AM05 gives Ba2HfTiRh2Sb4 (No. 21) a unit-cell volume of 513.0 Å³, a number of formula units Z of 2 and a volume per atom of 25.65 Å³. BEEF-vdW gives Sn2CdTe3 (C2/c) a unit-cell volume (Z = 4) of 781.8 Å³ and a volume per atom of 32.57 Å³. PET-MAD-S 1.6 (machine-learned potential) predicts that GaAl5 (No. 164) has a unit-cell volume (Z = 1) of 96.51 Å³ and a volume per atom of 16.08 Å³. DFT-PBE predicts that ordered Hf0.5Zr1.5Co (No. 227) has a unit-cell volume (96 atoms) of 1779 Å³ and a volume per atom of 18.53 Å³.